DFT results

[r2SCAN + SOC] cubic Co1 Ga1 Hf1 Ir1 (space group F-43m, cubic): orbital moments (spins along a, Co) = 0.040 μB
[r2SCAN] orthorhombic Al3 Ge1 Sr4 (space group Pmm2, orthorhombic): field gradient Vzz (Ge) = 3.10 ×10²¹ V/m², field gradient's asymmetry (Ge) = 0.80, quadrupole coupling size (Ge) = 14.7 MHz, highest NQR line (Ge) = 2.32 MHz
[r2SCAN] orthorhombic B2 Ru2 Th1 (space group Fddd, orthorhombic): mean Bader basin volume (Th) = 21.3 Å³, mean Bader basin volume (Ru) = 17.0 Å³, mean Bader basin volume (B) = 9.5 Å³
[r2SCAN+rVV10] BaB2Br8 (space group C2/c): volume = 30 Å³/atom